Computed values

| Crystal | Space group | Theory | Result |
|---|---|---|---|
| cubic Pt2Si (platinum silicide) | Fm-3m | PET-OMAD-S (machine-learned potential) | unit cell volume 182.8 Å³; number of atoms in the cell 12 |
| KCuF3 | P4/mbm | DFT-PBE | volume of the conventional unit cell (Z = 2) 142.1 Å³ |
| D022 VNi3 | I4/mmm | hybrid DFT (HSE06) | cell volume V (Z = 2) 86.08 Å³; volume per atom 10.76 Å³ |
| V4CrMn | P4/mmm | optB86b-vdW | unit cell volume (Z = 1) 73.36 Å³; volume per atom 12.23 Å³ |